DFT results

Formula	Symmetry	Theory	Result
orthorhombic Na2InGaTe4	Amm2	HSE06	volume of the conventional unit cell 580.0 Å³; number of formula units Z 2
TiC	P63/mmc	WC	volume of the conventional unit cell (Z = 2) 47.45 Å³; volume per atom 11.86 Å³
orthorhombic SrS2O	Aea2	r2SCAN	volume of the conventional unit cell 371.1 Å³; number of formula units Z 4
triclinic NaAuBr4	P-1	r²SCAN+rVV10	volume of the conventional unit cell (6 atoms) 179.7 Å³; volume per atom 29.95 Å³
cubic BaF2	Fm-3m	r²SCAN+rVV10	volume of the conventional unit cell 233.4 Å³; number of atoms in the cell 12
rhombohedral Na2YAgBr6	R3	PBEsol	volume of the conventional unit cell (hexagonal axes, Z = 3) 923.6 Å³
monoclinic Rb2ZrCl2I4	C2/m	PBEsol	volume of the conventional unit cell 660.9 Å³; number of atoms in the cell 18; volume per atom 36.72 Å³
trigonal YScZn2Ga2	P-3m1	r²SCAN+SOC	volume of the conventional unit cell 112.0 Å³; number of atoms in the cell 6
NbMoO5Cl	Pm	r²SCAN+rVV10	volume of the conventional unit cell 124.8 Å³; number of formula units Z 1
MgAl2O4 spinel	Fd-3m	PBE0	volume of the conventional unit cell (Z = 8) 527.0 Å³; volume per atom 9.410 Å³
orthorhombic TiGe2O6	Cmmm	r2SCAN	volume of the conventional unit cell 349.2 Å³; number of formula units Z 4
In2PBr	Pmn21	PBE+D3(BJ)	volume of the conventional unit cell (8 atoms) 236.5 Å³
orthorhombic Sr2YScPt4Zn2	C222	HSE06	volume of the conventional unit cell 446.0 Å³; number of atoms in the cell 20
rhombohedral NbTeCl	R3m	r²SCAN+rVV10	volume of the conventional unit cell (hexagonal axes) 213.7 Å³; number of formula units Z 3; volume per atom 23.74 Å³
monoclinic V5Ga	P2/m	MACE-MPA-0 (machine-learned potential)	volume of the conventional unit cell 80.99 Å³; number of formula units Z 1; volume per atom 13.50 Å³
B1 SrO	-	rigid-ion Morse (force field)	volume of the conventional unit cell 136.2 Å³; number of atoms in the cell 8; volume per atom 17.03 Å³
tetragonal BaCaNb2O6	P4/mmm	PBEsol	volume of the conventional unit cell 131.0 Å³; number of formula units Z 1
tetragonal MgCdSi2As4	I-4	r2SCAN	volume of the conventional unit cell 377.6 Å³; number of formula units Z 2
Ru2CoAgAl6	Amm2	PBEsol	volume of the conventional unit cell 273.8 Å³; number of atoms in the cell 20; volume per atom 13.69 Å³
tetragonal CdGeN2	I-42d	r2SCAN	volume of the conventional unit cell (16 atoms) 208.8 Å³
Ac2S2Te	P-3m1	MACE-MPA-0+D3(BJ) (machine-learned potential)	volume of the conventional unit cell (Z = 1) 156.8 Å³
orthorhombic MnWO4	Cmcm	r²SCAN+U	volume of the conventional unit cell (24 atoms) 344.2 Å³; volume per atom 14.34 Å³
tetragonal Ca5OSe4	I4/mmm	PBEsol	volume of the conventional unit cell (Z = 2) 465.1 Å³
HfTi3O8	P-4m2	r2SCAN	volume of the conventional unit cell 121.8 Å³; number of formula units Z 1